Q: What does PBEsol+DMFT at 600 K with a fixed double counting give for CrB₂ (chromium diboride) in R-3m (double counting: fixed, bands: pbesol, kelvin: 600)?
A: The magnetic-ion character at the poorer band edge in DMFT, set to 0 if gapless or if a wide band determines the gap is 0.00 %.